DFT results

formula; space group; theory; result
Sr4Ta3VO12; Im-3m; r2SCAN+U; "imaginary part of the interband dielectric function at 3 eV 0.38; imaginary part of the interband dielectric function at 5 eV 1.2"
monoclinic CaPdZn; #12; r2SCAN meta-GGA; "imaginary part of the interband dielectric function at 0.5 eV 50; imaginary part of the interband dielectric function at 0.75 eV 39; imaginary part of the interband dielectric function at 1 eV 28; imaginary part of the interband dielectric function at 1.25 eV 20; imaginary part of the interband dielectric function at 1.5 eV 17; imaginary part of the interband dielectric function at 2 eV 15"
CaMgGa; Pmmn; r2SCAN meta-GGA; "imaginary part of the interband dielectric function at 3 eV 7.9; imaginary part of the interband dielectric function at 5 eV 4.3"
LaPtGa2Al; Imm2; r2SCAN meta-GGA; "imaginary part of the interband dielectric function at 0.5 eV 47; imaginary part of the interband dielectric function at 0.75 eV 52; imaginary part of the interband dielectric function at 1 eV 35; imaginary part of the interband dielectric function at 1.25 eV 25; imaginary part of the interband dielectric function at 1.5 eV 26; imaginary part of the interband dielectric function at 2 eV 19"
tetragonal Ni5S4; #121; r2SCAN meta-GGA; "imaginary part of the interband dielectric function at 3 eV 7.9; imaginary part of the interband dielectric function at 5 eV 4.8"
orthorhombic ScMg2Pd2Zn; #26; r2SCAN meta-GGA; "imaginary part of the interband dielectric function at 0.5 eV 88; imaginary part of the interband dielectric function at 0.75 eV 61; imaginary part of the interband dielectric function at 1 eV 39; imaginary part of the interband dielectric function at 1.25 eV 30; imaginary part of the interband dielectric function at 1.5 eV 22; imaginary part of the interband dielectric function at 2 eV 15"
orthorhombic Y2Rh3Ir2B4; #69; r2SCAN meta-GGA; "imaginary part of the interband dielectric function at 0.5 eV 26; imaginary part of the interband dielectric function at 0.75 eV 31; imaginary part of the interband dielectric function at 1 eV 27; imaginary part of the interband dielectric function at 1.25 eV 24; imaginary part of the interband dielectric function at 1.5 eV 23; imaginary part of the interband dielectric function at 2 eV 20"
YPd6Au5; Cmmm; r2SCAN meta-GGA; "imaginary part of the interband dielectric function at 0.5 eV 80; imaginary part of the interband dielectric function at 0.75 eV 35; imaginary part of the interband dielectric function at 1 eV 26; imaginary part of the interband dielectric function at 1.25 eV 25; imaginary part of the interband dielectric function at 1.5 eV 23; imaginary part of the interband dielectric function at 2 eV 20"
orthorhombic BaAu2InSe4; #23; r2SCAN+rVV10; "imaginary part of the interband dielectric function at 3 eV 8.1; imaginary part of the interband dielectric function at 5 eV 6.2"
tetragonal Pd5AgP; #123; r2SCAN meta-GGA; "imaginary part of the interband dielectric function at 0.5 eV 42; imaginary part of the interband dielectric function at 0.75 eV 40; imaginary part of the interband dielectric function at 1 eV 38; imaginary part of the interband dielectric function at 1.25 eV 31; imaginary part of the interband dielectric function at 1.5 eV 24; imaginary part of the interband dielectric function at 2 eV 17"
Zr6CoRh; I4/mmm; r2SCAN meta-GGA; "imaginary part of the interband dielectric function at 0.5 eV 96; imaginary part of the interband dielectric function at 0.75 eV 74; imaginary part of the interband dielectric function at 1 eV 42; imaginary part of the interband dielectric function at 1.25 eV 33; imaginary part of the interband dielectric function at 1.5 eV 33; imaginary part of the interband dielectric function at 2 eV 24"
orthorhombic Mg2Pd5Zn; #55; r2SCAN meta-GGA; "imaginary part of the interband dielectric function at 3 eV 9.7; imaginary part of the interband dielectric function at 5 eV 4.7"
Ru2Rh3Pt4; C2/m; r2SCAN meta-GGA; "imaginary part of the interband dielectric function at 0.5 eV 294; imaginary part of the interband dielectric function at 0.75 eV 157; imaginary part of the interband dielectric function at 1 eV 91; imaginary part of the interband dielectric function at 1.25 eV 61; imaginary part of the interband dielectric function at 1.5 eV 47; imaginary part of the interband dielectric function at 2 eV 33"
monoclinic RuGe2; #12; r2SCAN meta-GGA; "imaginary part of the interband dielectric function at 3 eV 21; imaginary part of the interband dielectric function at 5 eV 20"
orthorhombic YSc2Ag; #71; r2SCAN meta-GGA; "imaginary part of the interband dielectric function at 0.5 eV 72; imaginary part of the interband dielectric function at 0.75 eV 40; imaginary part of the interband dielectric function at 1 eV 27; imaginary part of the interband dielectric function at 1.25 eV 21; imaginary part of the interband dielectric function at 1.5 eV 18; imaginary part of the interband dielectric function at 2 eV 16"
Rb2AgPbF6; Fm-3m; r2SCAN meta-GGA; "imaginary part of the interband dielectric function at 0.5 eV 0.02; imaginary part of the interband dielectric function at 0.75 eV 1.6; imaginary part of the interband dielectric function at 1 eV 8.8; imaginary part of the interband dielectric function at 1.25 eV 5.7; imaginary part of the interband dielectric function at 1.5 eV 0.04; imaginary part of the interband dielectric function at 2 eV 0.06"
Hf4S; P2/c; r2SCAN meta-GGA; "imaginary part of the interband dielectric function at 3 eV 13; imaginary part of the interband dielectric function at 5 eV 7.8"
trigonal Pt2BiTe; #164; r2SCAN+rVV10; "imaginary part of the interband dielectric function at 0.5 eV 41; imaginary part of the interband dielectric function at 0.75 eV 35; imaginary part of the interband dielectric function at 1 eV 29; imaginary part of the interband dielectric function at 1.25 eV 37; imaginary part of the interband dielectric function at 1.5 eV 37; imaginary part of the interband dielectric function at 2 eV 27"
tetragonal LaY3Ag4; #123; r2SCAN meta-GGA; "imaginary part of the interband dielectric function at 0.5 eV 58; imaginary part of the interband dielectric function at 0.75 eV 45; imaginary part of the interband dielectric function at 1 eV 29; imaginary part of the interband dielectric function at 1.25 eV 12; imaginary part of the interband dielectric function at 1.5 eV 9.5; imaginary part of the interband dielectric function at 2 eV 6.9"
Pd6AuIn; P-6m2; r2SCAN meta-GGA; "imaginary part of the interband dielectric function at 0.5 eV 71; imaginary part of the interband dielectric function at 0.75 eV 56; imaginary part of the interband dielectric function at 1 eV 41; imaginary part of the interband dielectric function at 1.25 eV 28; imaginary part of the interband dielectric function at 1.5 eV 22; imaginary part of the interband dielectric function at 2 eV 16"
orthorhombic Y2RuRhGa; #44; r2SCAN meta-GGA; "imaginary part of the interband dielectric function at 0.5 eV 42; imaginary part of the interband dielectric function at 0.75 eV 47; imaginary part of the interband dielectric function at 1 eV 33; imaginary part of the interband dielectric function at 1.25 eV 22; imaginary part of the interband dielectric function at 1.5 eV 21; imaginary part of the interband dielectric function at 2 eV 15"
tetragonal ScMgZr2O; #123; r2SCAN meta-GGA; "imaginary part of the interband dielectric function at 3 eV 13; imaginary part of the interband dielectric function at 5 eV 7.8"
orthorhombic Au4In2SnSb; #69; r2SCAN meta-GGA; "imaginary part of the interband dielectric function at 0.5 eV 113; imaginary part of the interband dielectric function at 0.75 eV 47; imaginary part of the interband dielectric function at 1 eV 24; imaginary part of the interband dielectric function at 1.25 eV 20; imaginary part of the interband dielectric function at 1.5 eV 26; imaginary part of the interband dielectric function at 2 eV 25"
cubic LaIrSi; #198; r2SCAN meta-GGA; "imaginary part of the interband dielectric function at 3 eV 12; imaginary part of the interband dielectric function at 5 eV 8.1"
EuTc2O8; P-3m1; r2SCAN+rVV10; "imaginary part of the interband dielectric function at 3 eV 0.39; imaginary part of the interband dielectric function at 5 eV 3.6"
tetragonal AgSn2; #139; r2SCAN meta-GGA; "imaginary part of the interband dielectric function at 0.5 eV 64; imaginary part of the interband dielectric function at 0.75 eV 42; imaginary part of the interband dielectric function at 1 eV 47; imaginary part of the interband dielectric function at 1.25 eV 53; imaginary part of the interband dielectric function at 1.5 eV 55; imaginary part of the interband dielectric function at 2 eV 25"
rhombohedral Rb2Na(CO3)2; #166; r2SCAN meta-GGA; "imaginary part of the interband dielectric function at 3 eV 0.00; imaginary part of the interband dielectric function at 5 eV 0.00"
tetragonal Ta4WMn; #123; r2SCAN meta-GGA; "imaginary part of the interband dielectric function at 0.5 eV 50; imaginary part of the interband dielectric function at 0.75 eV 29; imaginary part of the interband dielectric function at 1 eV 27; imaginary part of the interband dielectric function at 1.25 eV 30; imaginary part of the interband dielectric function at 1.5 eV 32; imaginary part of the interband dielectric function at 2 eV 27"
TaWMo2; P4/mmm; r2SCAN meta-GGA; "imaginary part of the interband dielectric function at 0.5 eV 10; imaginary part of the interband dielectric function at 0.75 eV 21; imaginary part of the interband dielectric function at 1 eV 30; imaginary part of the interband dielectric function at 1.25 eV 34; imaginary part of the interband dielectric function at 1.5 eV 34; imaginary part of the interband dielectric function at 2 eV 21"
monoclinic Ag3ZnGa; #12; r2SCAN meta-GGA; "imaginary part of the interband dielectric function at 3 eV 7.6; imaginary part of the interband dielectric function at 5 eV 3.7"
AuAs; P42/mmc; r2SCAN meta-GGA; "imaginary part of the interband dielectric function at 3 eV 12; imaginary part of the interband dielectric function at 5 eV 7.2"
tetragonal Ti2W2Mn; #139; r2SCAN meta-GGA; "imaginary part of the interband dielectric function at 0.5 eV 66; imaginary part of the interband dielectric function at 0.75 eV 42; imaginary part of the interband dielectric function at 1 eV 35; imaginary part of the interband dielectric function at 1.25 eV 28; imaginary part of the interband dielectric function at 1.5 eV 26; imaginary part of the interband dielectric function at 2 eV 24"